First-principles data

formula	symmetry	case	functional	result
AlAu2AgTe4	I-42m	-	r2SCAN+rVV10	abs. cross section per particle volume (small sphere in water, 400–700 nm) 10 μm²/μm³; abs. cross section per particle volume (small sphere in water, 700–1350 nm) 25 μm²/μm³
Ga2Al4P3As3	Pm	-1.5% biaxial strain in the (001) plane	mBJ	computed bandgap energy 1.86 eV